Simulation summary

compound; space group; method; result
Sc2TiSe4; Cmmm; PET-OMat-S (machine-learned potential); "volume of the unit cell 312.3 Å³; number of atoms in the cell 14"
Ru4ZrHf3; C2/m; r2SCAN; "unit cell volume 542.5 Å³; number of formula units Z 4; volume per atom 16.95 Å³"
PbIBr; P3m1; r²SCAN+rVV10; "unit cell volume 115.8 Å³; number of atoms in the cell 3"
InAs; Pa-3; PBEsol; "unit cell volume 408.9 Å³; number of formula units Z 8"